formula  symmetry  method  ΔE_f [eV atom⁻¹]
La2SnO5  Pnma  r²SCAN  -3.03